Crystal; Space group; System; Functional; CO adsorption energy (HSE06) [eV]
tetragonal ZnBe3Te4; I-42m, tetragonal; (102) surface plane, slab: large; the study of adsorption in HSE06 (starting from r²SCAN+rVV10's structures); -0.70